Calculations on CaO$_{4}$ (P2/m, No. 10) with DFT-PBEsol yield a minimum atomic pair distance r$_{min}$ of 1.246 angstrom.

Calculations on Rh$_{3}$Cu$_{7}$ (C2/m, No. 12) with DFT-r2SCAN yield a minimum atomic pair distance r$_{min}$ of 2.554 angstrom.